Computed values

1. EuPt2Si2 in C2/m: HSE06 hybrid DFT mean density of states in a window of roughly ±0.4 eV centred on E_F 0.384 states/eV per atom, maximum local spin moment 6.908 Bohr magnetons
2. ZrTiNbN3 in P312: mBEEF mean density of states in a window of roughly ±0.4 eV centred on E_F 0.508 states/eV per atom
3. Nb4WSe10 in R3m: rVV10 mean density of states in a window of roughly ±0.4 eV centred on E_F 0.623 states/eV per atom
4. ScRh4Ga3 in R-3m, nickel on the rhodium site (8-fold site), 1 in 16: HSEsol mean density of states in a window of roughly ±0.4 eV centred on E_F 0.231 states/eV per atom
5. V6RhPt in Pm-3, iridium on the rhodium site, 1 in 4: HSE06 hybrid DFT mean density of states in a window of roughly ±0.4 eV centred on E_F 0.713 states/eV per atom
6. Zr3CuAu2Ga3Sn3 in P-1, -2% biaxial strain in the (010) plane: DFT (PBEsol) mean density of states in a window of roughly ±0.4 eV centred on E_F 0.413 states/eV per atom, strain-induced change in total energy 8.347 meV per atom, half-trace of the in-plane stress tensor (compression negative) -3.701 GPa
7. Nb2Ti2MoWCo2 in P4mm, 1 + 1 superlattice: WC mean density of states in a window of roughly ±0.4 eV centred on E_F 0.927 states/eV per atom
8. Co3Al2Si in P4/mmm, gallium on the aluminum site, 1 in 8: HSE06 hybrid DFT mean density of states in a window of roughly ±0.4 eV centred on E_F 0.247 states/eV per atom, spin polarisation in the vicinity of the Fermi level 9.65 %, total magnetic moment per cell 7.697 Bohr magnetons, maximum local spin moment 0.896 Bohr magnetons
9. Nb3V3Al2 in I4mm: r2SCAN+rVV10 mean density of states in a window of roughly ±0.4 eV centred on E_F 0.745 states/eV per atom, energy relative to the composition-weighted average of V3Al and Nb3Al in their P4/mmm forms 50.99 meV per atom
10. HgInGa4Se8 in P-42m, +0.5% biaxial strain in the (001) plane: OFR2 mean density of states in a window of roughly ±0.4 eV centred on E_F 0.273 states/eV per atom
11. SrMg2CuIn in I4mm: vdW-DF2 mean density of states in a window of roughly ±0.4 eV centred on E_F 0.612 states/eV per atom
12. IrZnIn2 in P63/mmc, neutral iridium-on-indium antisite, 32-atom cell: r2SCAN+SOC mean density of states in a window of roughly ±0.4 eV centred on E_F 0.331 states/eV per atom
13. La2AgGa10 in C2/m: DFT (PBEsol) (remark: doubtful: it relaxed to a cell whose proportions differ from the given one's by over 8%) mean density of states in a window of roughly ±0.4 eV centred on E_F 0.302 states/eV per atom
14. La4Al2O in I4/mmm: TM mean density of states in a window of roughly ±0.4 eV centred on E_F 0.930 states/eV per atom
15. Li2ScMnS4 in P2/m, cadmium on the scandium site, 1 in 4: vdW-DF-cx mean density of states in a window of roughly ±0.4 eV centred on E_F 0.219 states/eV per atom, spin polarisation in the vicinity of the Fermi level 82.67 %, total magnetic moment per cell 14.98 Bohr magnetons, maximum local spin moment 3.514 Bohr magnetons
16. Ti5IrGa2 in I4/mmm, neutral Ga vacancy, 32-atom cell: r2SCAN meta-GGA mean density of states in a window of roughly ±0.4 eV centred on E_F 0.824 states/eV per atom
17. PdAu3Al in C2/m, neutral palladium-site vacancy, 30-atom cell: r2SCAN meta-GGA mean density of states in a window of roughly ±0.4 eV centred on E_F 0.298 states/eV per atom
18. Nb4W3 in C2/m: WC mean density of states in a window of roughly ±0.4 eV centred on E_F 0.772 states/eV per atom
19. L12 Ni3In, scandium on the nickel site, 1 in 24: TM mean density of states in a window of roughly ±0.4 eV centred on E_F 0.972 states/eV per atom, spin polarisation in the vicinity of the Fermi level -21.26 %, total magnetic moment per cell 3.461 Bohr magnetons, maximum local spin moment 0.344 Bohr magnetons
20. HfZrCGe in P-6m2: optB88-vdW mean density of states in a window of roughly ±0.4 eV centred on E_F 0.367 states/eV per atom
21. Mn2Al in I4/mmm: WC mean density of states in a window of roughly ±0.4 eV centred on E_F 0.839 states/eV per atom
22. Zr2HfNbSe8 in C2/m: r2SCAN+rVV10 mean density of states in a window of roughly ±0.4 eV centred on E_F 0.337 states/eV per atom, highest Γ-point phonon frequency of the simulation cell 263.0 cm^-1, energy relative to the composition-weighted average of ZrNbSe4 and ZrHfSe4 in their P2/m forms 12.96 meV per atom
23. Ge7Si2C3 in Cm: HSE06 hybrid DFT mean density of states in a window of roughly ±0.4 eV centred on E_F 0.020 states/eV per atom
24. IrRhSi2 in Pmn21, 2 + 2 superlattice: SCAN mean density of states in a window of roughly ±0.4 eV centred on E_F 0.307 states/eV per atom